DFT results

CoIn6 [P4/mmm] / PBEsol+DMFT / γel 13.153 mJ/(mol K²)
V3Rh3Co2 [Immm], 12 GPa / PBEsol+DMFT / γel 33.512 mJ/(mol K²)
Ti6In6P2N [C2/m] / PBEsol+DMFT / γel 20.67 mJ/(mol K²)
Ti2GaO [P63/mmc] / PBEsol+DMFT / γel 8.120 mJ/(mol K²)
LaCo2PbSi [I4mm] / PBEsol+DMFT / γel 9.895 mJ/(mol K²)
LaCoBC [Cc] / PBEsol+DMFT / γel 6.712 mJ/(mol K²)
Ti2Ga [P-62m] / PBEsol+DMFT / γel 5.952 mJ/(mol K²)
Rh6CoCuGa8 [I4/mmm] / PBEsol+DMFT / γel 26.40 mJ/(mol K²)